According to HSE, Sb₂TeSe₂ in R3̄m has a calculated energy band gap of 0.79 eV.
According to GGA-PBEsol, Zn₃CdTe₄ in P4̄3m has an incompressibility of 48 GPa.
According to r²SCAN+rVV10, RbNbBr₃ in P6₃/mmc has a calculated min. direct gap of 1.47 eV.
According to HSE, Li₇N₂I in Fd3̄m has a calculated energy band gap of 3.01 eV.
At the Boltzmann equation in PET-MAD, on a structure that the potential relaxed and DFT didn't level, RbBaP in Pnma (temperature: 300) shows a Tr(κL)/3 at 300 K (BTE, ML interatomic potential) of 0.99 W/(m K), a lattice thermal conductivity along the most conductive direction at 300 K from the Boltzmann transport equation with a machine-learned potential of 1.09 W/(m K), a lattice thermal conductivity along the least conductive direction at 300 K (BTE, machine-learned potential) of 0.80 W/(m K), a max-to-min anisotropy ratio of the phonon thermal conductivity at 300 K from BTE calculations with a machine-learned force field of 1.37, an average lattice thermal conductivity without isotope scattering at 300 K from the Boltzmann transport equation with a machine-learned interatomic potential of 0.99 W/(m K) and a mean relative phonon linewidth at 300 K (BTE, machine-learning potential) of 3.1 %.
According to PET-MAD-S 1.6 (machine-learned potential), mercuric telluride (HgTe) in F4̄3m has a ΔEf of -0.21 eV per atom. Experiment gives it a formation enthalpy of -33.9 kJ/mol (298 K).
At the r²SCAN level, Ru₄AlSi₃ in P4/mmm shows an average volume per atom of 12.5 Å³/atom.
According to r²SCAN, magnesium azide (Mg(N₃)₂) in P4̄n2 has a density ρ of 1.42 g/cc, an energy relative to competing phases of 324 meV per atom and a cohesive energy of 4.26 eV per atom.
According to HSE, Ba₃MoO₆ in P1̄ has a calculated min. direct gap of 3.37 eV.
At the r²SCAN level, NbVB in P3m1 (on the lattice of NbVC) shows an average nearest-neighbor distance of 2.134 Å and an average B-site bond length (6 nearest neighbors) of 2.160 Å.
At the r²SCAN+rVV10 level, NaCl-type scandium phosphide shows a density ρ of 3.38 g/cc, an energy relative to competing phases of -273 meV per atom, a cohesive energy of 5.59 eV per atom and an electronic DOS g(EF) of 0.10 per eV per atom. Experiment gives it a density of 3.365 g/cm³ (NaCl type, powder, x-ray density) and a cohesive energy of 1062 kJ/mol (heats of formation).
At the r²SCAN+rVV10 level, antiperovskite Ca₃AuN shows a density ρ of 5.02 g/cc, an energy relative to competing phases of 31 meV per atom, a cohesive energy of 3.90 eV per atom and an electronic DOS g(EF) of 0.48 per eV per atom.
At the r²SCAN level, Ra₃Ba in P6₃/mmc shows a density ρ of 4.74 g/cc.
At the r²SCAN level, α-magnesium antimonide (-1.5% uniaxial strain along [11-20], other dimensions held) shows a lowest zone-center optical phonon frequency (negative if imaginary) of 78.94 cm⁻¹.
At the r²SCAN level, CsTlMoO₄ in I4̄ shows a ΔEf of -1.91 eV per atom.
According to r²SCAN, Ba2S3 in I41md has a density ρ of 4.22 g/cc, an energy relative to competing phases of 49 meV per atom and a cohesive energy of 4.51 eV per atom. In experiments on it, the density is 4.13 g/cm³ (single crystal, X-ray density, X-ray diffraction).
According to r²SCAN+U, Mn₅O₉ in C2/m has a ΔEf of -1.85 eV per atom.
At the GGA-PBEsol level, antiperovskite Sr₃NSb shows an incompressibility of 50 GPa.
According to r²SCAN, Tl2CdPdF6 in Fm-3m has a density ρ of 7.42 g/cc, an energy relative to competing phases of 24 meV per atom and a cohesive energy of 3.41 eV per atom.
According to GGA-PBE, PbHg2Zn3Se6 in Cm has an average volume per atom of 27.8 Å³/atom.
At the LDA level, NbGa₃ in I4/mmm (-1.5% biaxial strain in the (001) plane) shows a mean density of states in a window of roughly ±0.2 eV centred on EF of 0.159 states/eV per atom, a ⟨vF⟩ of 3.882 10⁵ m/s, an energy relative to the unstrained structure of 8.235 meV per atom and a ⟨σ∥⟩ (tension positive) of -6.012 GPa.
According to r²SCAN+D3, carbon (C) in Fmmm has a net spin moment of 0.00 μB per atom.
At the GGA-PBEsol level, TiSiC2 in P3m1 (remark: doubtful) shows an ε(0) of 23.1.
According to r²SCAN, rankinite (tricalcium disilicate) has a calculated energy band gap of 5.09 eV.
According to r²SCAN+rVV10, RbSc₂NTe₂ in P4/mmm has a density ρ of 4.73 g/cc, an energy relative to competing phases of 183 meV per atom and a cohesive energy of 4.73 eV per atom.
At the r²SCAN+rVV10 level, CsK₂P in Fm3̄m shows a ΔEf of -0.36 eV per atom.
At the r²SCAN+U level, CuVF₈ in C2/m shows a density ρ of 3.15 g/cc and an energy relative to competing phases of 15 meV per atom.
According to GGA-PBEsol, KLiMn₂O₅ in P1 has a ΔEf of -1.86 eV per atom.
At the r²SCAN level, CsLuSe2 in P63/mmc shows an incompressibility of 40 GPa.
At the PET-OMat-S (machine-learned potential) level, hexagonal titanium diboride (+1% biaxial strain in the (0001) plane) shows an energy relative to the unstrained structure of 3.494 meV per atom and a ⟨σ∥⟩ (tension positive) of 6.549 GPa.
At the vdW-DF-cx level, PdPtTe₂ in R3m shows a calculated energy band gap of 0.00 eV.
At the GGA-PBE level, K₃BiSe₃ in R3m shows a ΔEf of -0.89 eV per atom.